DFT results

Calculations on Sn2AuBa6 (P2_1/c) with r²SCAN yield an energy above the ground-state hull of 93 meV atom⁻¹, an atomisation energy per atom of 3.07 eV/atom, a D_calc of 4.89 g cm⁻³ and a formation energy per atom including spin-orbit coupling of -0.606 eV/atom.
Calculations on Sn3PtCa2 (Cm) with r²SCAN yield a B0 of 61 GPa.
Calculations on VNi7 (Amm2) with HSE yield a volume of 10.6 A^3/atom.
With PBEsol+DMFT, we obtain for Pt2IrMo3 (P2/m) a highest long-lived on-site d-electron moment in the paramagnetic (PM) phase of 0.097 μ_B, a max. d-shell μ_inst of 1.765 μ_B and a mass enhancement factor of 1.085.
With r²SCAN, we obtain for BiPd6Hf (P4/mmm) an elastic stiffness C11 of 227 GPa, an elastic stiffness C12 of 133 GPa, an elastic stiffness C13 of 125 GPa, an elastic stiffness C33 of 217 GPa, an elastic stiffness C44 of 61.0 GPa and an elastic stiffness C66 of 79.9 GPa.
With r2SCAN+rVV10 shifted to the HSE06 gap, we obtain for HgAgSBr (Pmma) an index of refraction for a-polarized light (589 nm) of 2.49, a refractive index along the b axis at 589 nm of 2.38 and a refractive index along the c axis at 589 nm of 2.50.
Calculations on VWF6 (R-3) with r2SCAN+U shifted to the HSE06 gap yield a no(589 nm) of 0.73 and a refractive index along the c axis at 589 nm of 0.28.
With SevenNet-l3i5 (machine-learned potential), we obtain for Sc4PbBaO8 (Pm) a Hill shear modulus of 17.29 GPa, a polycrystalline Young's modulus (Hill) of 45.73 GPa, a Poisson's ratio (Hill) of 0.323, a polycrystalline longitudinal sound velocity of 4.024 km/s, a vt (polycrystal) of 2.059 km/s and a Debye characteristic temperature from elastic data of 257.4 K.
Calculations on CuCr3O8 (C2/m) with r2SCAN+U yield a constant-volume specific heat capacity at 298 K of 0.624 J/(g K).
With r2SCAN with HSE06's shift, we obtain for amorphous germanium-silicon-tellurium-selenium (45 at.% Ge, 12 at.% Si, 18 at.% Te and 25 at.% Se) (remark: a learned potential made the glass) an optical constant n at 1550 nm of 3.936.
With PET-MAD-S 1.6 (machine-learned potential), we obtain for TiRbFrCl6 (F-43m) (in the FrCsTiCl6 lattice) a lowest zone-center optical phonon frequency (negative if imaginary) of 47.07 cm^-1.
With r²SCAN, we obtain for BiAg5Se6 (C2/m) a L* value of 65, a CIELAB a* of 12, a b* value of -2 and a chroma C* of 12.
With r2SCAN+rVV10, we obtain for Bi3AsTe6 (R3m) a computed bandgap energy of 0.47 eV.
Calculations on electrons in Cu2HgGeTe2Se2 (C2) with HSE06 + spin-orbit coupling yield a peak thermoelectric power factor per relaxation time at 300 K of 3.6 ×10¹⁰ W/(m K² s), a peak thermoelectric power factor per relaxation time at 600 K of 12 ×10¹⁰ W/(m K² s) and a peak thermoelectric power factor per relaxation time at 900 K of 22 ×10¹⁰ W/(m K² s).
Calculations on RuCaSi (P4/nmm) with r²SCAN yield an imaginary dielectric function ε2 (interband only) at 3 eV of 9.4 and an imaginary dielectric function ε2 (interband only) at 5 eV of 7.6.
Calculations on TaSeS (R3m) with r2SCAN+rVV10 yield an unscreened Drude plasma energy of 2.19 eV, a lowest principal unscreened plasma frequency of 0.46 eV, a lowest plasmon energy of 0.77 eV, an onset of interband transitions of 1.32 eV, a transparency window width above the plasmon energy of 0.55 eV and a solar absorptance at zero transmittance of 70 %.
Calculations on Sc6AsS3 (P2_1/m) with r²SCAN yield an electrical resistivity at 300 K of 147.6 uOhm cm.
Calculations on Ac2GeBr2 (R-3m) with r2SCAN+rVV10 yield a volume of 36.7 A^3/atom.
Calculations on Sr4Al6O12Te (I-43m) with r²SCAN (remark: signs depend on the cell's orientation) yield an electro-optical coefficient r41 of 0.27 pm/V.
With r²SCAN, we obtain for RhScGe (Pnma) an elastic stiffness C11 of 210 GPa, an elastic stiffness C12 of 81.4 GPa, an elastic stiffness C13 of 103 GPa, an elastic stiffness C22 of 235 GPa, an elastic stiffness C23 of 142 GPa and an elastic stiffness C33 of 239 GPa.
Calculations on PON (Cc) with r²SCAN yield a 3p-projected electron count per P site in the occupied bands of 1.3, a normalized first moment of the occupied P 3p projected density of states about the VBM of -7.55 eV, a 2p-projected electron count per O site in the occupied bands of 4.7, a normalized first moment of the occupied O 2p projected density of states about the VBM of -5.62 eV, a 2p-projected electron count per N site in the occupied bands of 4.4 and a normalized first moment of the occupied N 2p projected density of states about the VBM of -3.27 eV.
Calculations on La3Fe2C6 (P21/m) with r²SCAN yield a DOS at the Fermi level of 0.27 per eV per atom.
With GGA-PBEsol, we obtain for InIrHfMg (F-43m) a lowest zone-center optical phonon frequency (negative if imaginary) of 77.10 cm^-1.
With r²SCAN, we obtain for the (221) surface of BiMg2VO6 (Cmcm) (ending in half a plane of O over half a plane of O and O) a computed E_gap at the surface of 3.20 eV.